Simulation summary

compound & space group & method & result \\
\hline
AgGaSnS4 & I-4 & r2SCAN+rVV10 & 1D u_rms(Ag) at 0 K 0.053 Å; 1D u_rms(Ga) at 0 K 0.047 Å; 1D u_rms(Sn) at 0 K 0.040 Å; 1D u_rms(S) at 0 K 0.055 Å \\
orthorhombic BiO(NO3) & Pcca, no. 54 & r2SCAN+rVV10 & 1D u_rms(Bi) at 0 K 0.033 Å; 1D u_rms(N) at 0 K 0.056 Å; 1D u_rms(O) at 0 K 0.070 Å \\
scheelite-type YAsO4 & I41/a & r2SCAN & 1D u_rms(Y) at 0 K 0.034 Å; 1D u_rms(As) at 0 K 0.032 Å; 1D u_rms(O) at 0 K 0.054 Å \\
CaB6 & Pm-3m & r2SCAN & 1D u_rms(Ca) at 0 K 0.059 Å; 1D u_rms(B) at 0 K 0.054 Å \\
tetragonal Ag2ZnSiO4 & I-4, no. 82 & r2SCAN & 1D u_rms(Ag) at 0 K 0.053 Å; 1D u_rms(Zn) at 0 K 0.045 Å; 1D u_rms(Si) at 0 K 0.044 Å; 1D u_rms(O) at 0 K 0.060 Å \\
hexagonal In2BP3O12 & P6_3/m, no. 176 & r2SCAN & 1D u_rms(In) at 0 K 0.035 Å; 1D u_rms(B) at 0 K 0.052 Å; 1D u_rms(P) at 0 K 0.040 Å; 1D u_rms(O) at 0 K 0.060 Å \\
monoclinic Na2MgGeO4 & Pc, no. 7 & r2SCAN & 1D u_rms(Na) at 0 K 0.065 Å; 1D u_rms(Mg) at 0 K 0.051 Å; 1D u_rms(Ge) at 0 K 0.037 Å; 1D u_rms(O) at 0 K 0.060 Å \\